Calculated properties

Calculations on C₄KLaN₈Si in No. 18 with r2SCAN yield a CV,m at 50 K of 60 J/(mol K), a CV,m at 100 K of 126 J/(mol K), a CV,m at 200 K of 196 J/(mol K), a CV,m at 298 K of 240 J/(mol K), a CV,m at 600 K of 304 J/(mol K) and a CV,m at 1000 K of 339 J/(mol K).
With PBEsol+DMFT, we obtain for Ir2RhAl3 in Cmmm (+2% biaxial strain in the (001) plane) an electronic specific heat coefficient Cel/T of 6.552 mJ/(mol K²).
Calculations on GeNi₃S₄ in No. 38 with PBEsol+DMFT yield an electronic specific heat coefficient Cel/T of 27.024 mJ/(mol K²).
With r2SCAN, we obtain for MgZrRhZn in F-43m a convex hull distance ΔE_hull of 70 meV per atom, a cohesive energy of the solid of 4.07 eV per atom, a N(EF) of 0.62 per eV per atom, a Sommerfeld constant without mass enhancement of 5.84 mJ/(mol K²) and a D_calc of 7.00 g/cm3.
With r2SCAN, we obtain for La2Pt3CuSb4 in P-4m2 a convex hull distance ΔE_hull of 66 meV per atom, a cohesive energy of the solid of 4.79 eV per atom, a N(EF) of 0.28 per eV per atom, a Sommerfeld constant without mass enhancement of 6.6 mJ/(mol K²), a D_calc of 10.3 g/cm3 and a ΔHf (incl. SOC) of -0.876 eV per atom.
With r2SCAN, we obtain for Ir₅La₂Si₄ in No. 69 a convex hull distance ΔE_hull of 89 meV per atom, a cohesive energy of the solid of 6.64 eV per atom, a N(EF) of 0.44 per eV per atom, a Sommerfeld constant without mass enhancement of 11.3 mJ/(mol K²), a D_calc of 11.42 g/cm3 and a ΔHf (incl. SOC) of -0.968 eV per atom.
With PET-OMAD-S (machine-learned potential), we obtain for monoclinic AlGaO3 in C2/m an orientation-averaged linear thermal expansion coefficient αL(300 K) of 7.154 ppm/°C, a Grüneisen γ(300 K) of 1.272, a Cp (300 K) of 88.35 J/(mol K) and a S at 298.15 K of 75.90 J/(mol K).
Calculations on CaSb₂Sn₂ in No. 166 with r2SCAN+rVV10 yield a convex hull distance ΔE_hull of 0.0 meV per atom, a cohesive energy of the solid of 3.41 eV per atom, a N(EF) of 0.06 per eV per atom, a Sommerfeld constant without mass enhancement of 0.70 mJ/(mol K²), a D_calc of 5.69 g/cm3 and a ΔHf (incl. SOC) of -0.462 eV per atom.
With PBEsol+DMFT, we obtain for InMnTi₂ in No. 123 an electronic specific heat coefficient Cel/T of 5.776 mJ/(mol K²).
With r2SCAN, we obtain for KO₈PrS₂ in No. 2 a S_vib at 50 K of 20 J/(mol K), a S_vib at 100 K of 71 J/(mol K), a S_vib at 200 K of 161 J/(mol K), a S_vib at 298 K of 233 J/(mol K), a S_vib at 600 K of 394 J/(mol K) and a S_vib at 1000 K of 533 J/(mol K).
With PBEsol, we obtain for ordered Sn₀.₂₅Si₀.₇₅O₂ in No. 10 a min. optical phonon freq. at Γ (imag. as negative) of 172.8 1/cm, an orientation-averaged linear thermal expansion coefficient αL(300 K) of 4.265 ppm/°C, a Grüneisen γ(300 K) of 1.138, a Cp (300 K) of 47.22 J/(mol K) and a S at 298.15 K of 34.53 J/(mol K).
With r2SCAN, we obtain for Co₄Ge₆Sc in No. 121 a convex hull distance ΔE_hull of 14 meV per atom, a cohesive energy of the solid of 4.44 eV per atom, a N(EF) of 0.46 per eV per atom, a Sommerfeld constant without mass enhancement of 12.0 mJ/(mol K²) and a D_calc of 7.40 g/cm3.
With r2SCAN, we obtain for Ce₃N₄Y in No. 65 a convex hull distance ΔE_hull of 16 meV per atom, a cohesive energy of the solid of 6.15 eV per atom, a N(EF) of 0.86 per eV per atom, a Sommerfeld constant without mass enhancement of 16.16 mJ/(mol K²) and a D_calc of 7.36 g/cm3.
With PET-OMAD-S (machine-learned potential), we obtain for WC-type BRu a S at 298.15 K of 32.34 J/(mol K).
Calculations on Fe3Se4 in P63/m (on the lattice of Ti3Se4) with PBEsol+DMFT yield an electronic specific heat coefficient Cel/T of 64.421 mJ/(mol K²).
With r2SCAN+rVV10, we obtain for Sr2Rh2GeSi in P4mm a convex hull distance ΔE_hull of 36 meV per atom, a cohesive energy of the solid of 4.86 eV per atom, a N(EF) of 0.45 per eV per atom, a Sommerfeld constant without mass enhancement of 6.30 mJ/(mol K²) and a D_calc of 5.45 g/cm3.
With PBEsol+DMFT, we obtain for Ag₄Ni₇ in No. 12 (fixed Pt₇Ag₄ cell) an electronic specific heat coefficient Cel/T of 244.0 mJ/(mol K²).
With PBEsol+DMFT, we obtain for the (001) surface of LaFeSi2 in Cmcm (8.0 Å film) an electronic specific heat coefficient Cel/T of 40.88 mJ/(mol K²).
Calculations on Ta2Ni2Zn3 in C2/m with PBEsol+DMFT yield an electronic specific heat coefficient Cel/T of 10.262 mJ/(mol K²).
Calculations on MgPd2Zn in P4/mmm with r2SCAN yield a convex hull distance ΔE_hull of 0.0 meV per atom, a cohesive energy of the solid of 3.52 eV per atom, a N(EF) of 0.22 per eV per atom, a Sommerfeld constant without mass enhancement of 2.08 mJ/(mol K²) and a D_calc of 8.57 g/cm3.
Calculations on MgCdO2 in R-3m with PBEsol yield a S at 298.15 K of 86.32 J/(mol K).
With r2SCAN, we obtain for Co₂NbNi in No. 166 a convex hull distance ΔE_hull of 14 meV per atom, a cohesive energy of the solid of 5.26 eV per atom, a N(EF) of 0.48 per eV per atom, a Sommerfeld constant without mass enhancement of 4.48 mJ/(mol K²) and a D_calc of 9.41 g/cm3.
Calculations on Au₄La₂MgSi₃ in No. 115 with r2SCAN yield a convex hull distance ΔE_hull of 38 meV per atom, a cohesive energy of the solid of 4.45 eV per atom, a N(EF) of 0.35 per eV per atom, a Sommerfeld constant without mass enhancement of 8.2 mJ/(mol K²), a D_calc of 9.62 g/cm3 and a ΔHf (incl. SOC) of -0.752 eV per atom.
With r2SCAN, we obtain for NiRh₂V in No. 123 a convex hull distance ΔE_hull of 6 meV per atom, a cohesive energy of the solid of 5.40 eV per atom, a N(EF) of 0.48 per eV per atom, a Sommerfeld constant without mass enhancement of 4.56 mJ/(mol K²) and a D_calc of 10.31 g/cm3.
With r2SCAN, we obtain for MgNi₂Ta in No. 123 a convex hull distance ΔE_hull of 105 meV per atom, a cohesive energy of the solid of 4.88 eV per atom, a N(EF) of 0.65 per eV per atom, a Sommerfeld constant without mass enhancement of 6.16 mJ/(mol K²), a D_calc of 9.64 g/cm3 and a ΔHf (incl. SOC) of -0.139 eV per atom.
With r2SCAN+rVV10, we obtain for K2MnSe3 in C2/c a convex hull distance ΔE_hull of 83 meV per atom, a cohesive energy of the solid of 3.26 eV per atom, a N(EF) of 0.12 per eV per atom, a Sommerfeld constant without mass enhancement of 1.68 mJ/(mol K²) and a D_calc of 3.64 g/cm3.
With r2SCAN, we obtain for CrIr₆Mn in No. 187 a convex hull distance ΔE_hull of 46 meV per atom, a cohesive energy of the solid of 6.39 eV per atom, a N(EF) of 0.73 per eV per atom, a Sommerfeld constant without mass enhancement of 13.76 mJ/(mol K²), a D_calc of 18.98 g/cm3 and a ΔHf (incl. SOC) of -0.208 eV per atom.
With r2SCAN, we obtain for B₂CCo₂Pr in No. 139 a convex hull distance ΔE_hull of 86 meV per atom, a N(EF) of 0.34 per eV per atom, a Sommerfeld constant without mass enhancement of 4.80 mJ/(mol K²), a D_calc of 7.03 g/cm3 and a net magnetisation without the 4f contribution of 0.00 μB per formula unit.
Calculations on Ca₂In₃Ir₂ in No. 12 with r2SCAN yield a convex hull distance ΔE_hull of 36 meV per atom, a cohesive energy of the solid of 4.19 eV per atom, a N(EF) of 0.44 per eV per atom, a Sommerfeld constant without mass enhancement of 7.28 mJ/(mol K²), a D_calc of 8.62 g/cm3 and a ΔHf (incl. SOC) of -0.516 eV per atom.
Calculations on GeLa₆Sb₂ in No. 38 with r2SCAN+rVV10 yield a convex hull distance ΔE_hull of 14 meV per atom, a cohesive energy of the solid of 4.86 eV per atom, a N(EF) of 0.49 per eV per atom, a Sommerfeld constant without mass enhancement of 10.26 mJ/(mol K²), a D_calc of 6.63 g/cm3 and a ΔHf (incl. SOC) of -0.972 eV per atom.
With r2SCAN+rVV10, we obtain for amorphous Si₀.₆₃Ca₀.₁₄Zn₀.₁₂B₀.₁₁O₁.₆₈₅ (remark: a learned potential made the glass) a vibrational entropy S_vib at room temperature of 1.92 k_B per atom and a zero-point energy per atom of 97.6 meV per atom.
With r2SCAN, we obtain for AgZn₅ in No. 189 a convex hull distance ΔE_hull of 0.0 meV per atom, a cohesive energy of the solid of 1.74 eV per atom, a N(EF) of 0.14 per eV per atom, a Sommerfeld constant without mass enhancement of 1.98 mJ/(mol K²) and a D_calc of 8.30 g/cm3.